{"formula": "Ta4VSi3", "sg": "I4/mcm", "xc": "r²SCAN", "remark": "metallic, and in good metals electrons carry most of the heat", "Pugh's ductility index (B/G)": 1.79, "v_l [km s⁻¹]": 5.77, "shear sound velocity [km s⁻¹]": 3.27, "mean sound speed [km s⁻¹]": 3.63, "Debye characteristic temperature [K]": 437, "amorphous limit of the lattice thermal conductivity [W m-1 K-1]": 1.1}